We ran r2SCAN meta-GGA on SnSi4GeC4 in Cm, monoclinic and found that its cell volume is 261.1 Å³ and its number of formula units Z is 2.
When Pb5Si3 in Pm, monoclinic is calculated with HSE06 hybrid DFT, the cell volume is 258.1 Å³, the number of formula units Z is 1 and the volume per atom is 32.26 Å³.
When C8H12Se4 in P-1, triclinic is calculated with rVV10, the cell volume is 286.9 Å³, the number of atoms in the cell is 24 and the volume per atom is 11.96 Å³.
When MnAsO4 in C2/c, monoclinic is calculated with r2SCAN+U, the cell volume is 268.3 Å³, the number of atoms in the cell is 24 and the volume per atom is 11.18 Å³.
We ran r2SCAN+rVV10 on Cs10Te4Se in I4/m and found that its cell volume is 1678 Å³, its number of formula units Z is 2 and its volume per atom is 55.94 Å³.
When Ga2NAs in R3m, rhombohedral is calculated with GGA-PBEsol, the cell volume (hexagonal axes) is 200.3 Å³ and the number of formula units Z is 3.
When Ga8Te2Se3S3 in P3m1, trigonal is calculated with PBE+D3(BJ), the cell volume (16 atoms) is 397.8 Å³ and the volume per atom is 24.86 Å³.
When ScTi3 in Pmm2, orthorhombic is calculated with r2SCAN meta-GGA, the cell volume (Z = 1) is 75.52 Å³ and the volume per atom is 18.88 Å³.